rhombohedral SrNi₂Mn₂O₈ (No. 148) / PBE+U / unit-cell volume (hexagonal axes, Z = 3): 468.8 Å³
tetragonal Rh₂CoAl₃ (No. 123) / PET-OMat-S (machine-learned potential) / unit-cell volume (Z = 1): 77.42 Å³